Simulation summary

When Co2RhNi3Mg6 (Immm) (+1% biaxial strain in the (001) plane) is calculated with r²SCAN+SOC, the electronic DOS in a window of about ±0.4 eV centered on the Fermi energy is 0.657 states/eV per atom, the E_strain is 1.850 meV per atom and the half-trace of the in-plane stress tensor (compression negative) is 2.117 GPa.

We ran r2SCAN on Pd2AuTl (Pm-3m) and found that its electronic DOS in a window of about ±0.4 eV centered on the Fermi energy is 0.411 states/eV per atom.

When gallium substituting for germanium (Ga_{Ge}) in GeSi2Sn2 (#12) (1-in-6 replacement) is calculated with PBEsol, the electronic DOS in a window of about ±0.4 eV centered on the Fermi energy is 0.153 states/eV per atom.

We ran r²SCAN+SOC on C2GaHf4In (#164) (m/n superlattice, m = 3, n = 3) and found that its electronic DOS in a window of about ±0.4 eV centered on the Fermi energy is 0.266 states/eV per atom.

We ran BEEF-vdW on cobalt substituting for iron (Co_{Fe}) in Fe2GaSi (#123) (1-in-16 replacement) and found that its electronic DOS in a window of about ±0.4 eV centered on the Fermi energy is 0.779 states/eV per atom and its highest spin moment of any atom is 0.000 μ_B.

We ran HSEsol on Al substituting for Sn in Pd9CuSn2 (P4/mmm) (1 in 4) and found that its electronic DOS in a window of about ±0.4 eV centered on the Fermi energy is 0.556 states/eV per atom.

We ran PBEsol on AgCu3MgSc (#160) and found that its electronic DOS in a window of about ±0.4 eV centered on the Fermi energy is 0.522 states/eV per atom, its polycrystalline shear modulus in the Voigt-Reuss-Hill approximation is 50.38 GPa, its VRH Young's modulus is 131.1 GPa, its highest phonon frequency at q = 0 for the cell used in the calculation is 297.8 cm⁻¹, its E_mix (ref. MgScCu4 and MgScAg4, both F-43m) is 25.57 meV per atom and its Poisson's ratio (Hill) is 0.301.

When Nb3SeTe8 (#12) (+2.25% shear deformation between [100] and [010]) is calculated with rVV10, the electronic DOS in a window of about ±0.4 eV centered on the Fermi energy is 0.725 states/eV per atom, the E_strain is 0.448 meV per atom and the shearing stress is 0.224 GPa.

We ran r²SCAN+SOC on Hf3GaN2 (P63/mmc) and found that its electronic DOS in a window of about ±0.4 eV centered on the Fermi energy is 0.341 states/eV per atom.

When aluminum substituting for zinc (Al_{Zn}) (next to 2 Ga and 1 Zn) in GaHf2Zn3 (#25) (1-in-18 replacement) is calculated with r2SCAN, the electronic DOS in a window of about ±0.4 eV centered on the Fermi energy is 0.384 states/eV per atom.

When NiP4Ru4Zn3 (#215) is calculated with r²SCAN+rVV10 (remark: doubtful), the electronic DOS in a window of about ±0.4 eV centered on the Fermi energy is 0.517 states/eV per atom.

We ran MGGAC on In3Mg2MnS8 (#166) and found that its electronic DOS in a window of about ±0.4 eV centered on the Fermi energy is 0.148 states/eV per atom, its electron spin polarization in an energy window around E_F is 99.86 % and its highest spin moment of any atom is 4.056 μ_B.

When Rh4ScSn7 (#74) (middle dopant–dopant configuration) is calculated with PBEsol, the electronic DOS in a window of about ±0.4 eV centered on the Fermi energy is 0.439 states/eV per atom and the pair interaction energy (negative = attractive) is 0.252 eV.

We ran HSE06 on Al3Hf3Pd2 (#189) and found that its electronic DOS in a window of about ±0.4 eV centered on the Fermi energy is 0.426 states/eV per atom.

When Co2Cr2Nb3V (#42) is calculated with r²SCAN-L, the electronic DOS in a window of about ±0.4 eV centered on the Fermi energy is 1.034 states/eV per atom.

We ran r2SCAN on a neutral Ni-on-Ag antisite in Ni3AgCu4 (Pmm2) (32-atom cell) and found that its electronic DOS in a window of about ±0.4 eV centered on the Fermi energy is 0.800 states/eV per atom, its electron spin polarization in an energy window around E_F is -51.42 %, its total spin moment m_s of the cell is 5.649 μ_B and its highest spin moment of any atom is 0.583 μ_B.